First-principles data

When a (0 0 1)-oriented surface of PdScSi [Pnma, no. 62] (Pd-terminated, with Si beneath) is calculated with DFT (r2SCAN), the tensile surface stress averaged over directions is 2.3 N/m.